Task: estimate the r²SCAN+rVV10 with HSE06 band edges result for F-43m GaP(110) on R-3c AlF3(10-14).
Answer: valence offset (film less substrate) 6.74 eV and conduction offset (film less substrate) -1.79 eV

Q: What does r²SCAN give for Ti4Rh5Cu [P4/mmm, no. 123]?
A: The formation energy is -0.73 eV per atom.

Q: What does HSE06 give for CaAu2AgZn2 [P-3m1, no. 164] (-3% biaxial strain in the (0001) plane, other dimensions held)?
A: The computed band gap is 0.00 eV.

Q: What does r²SCAN give for KMoSbO6 [Ima2, no. 46]?
A: The volume is 15.5 Å³ per atom.